First-principles data

Calculations on PdNiMn (space group Imm2) with PBE yield a conventional cell volume (Z = 2) of 79.32 Å³.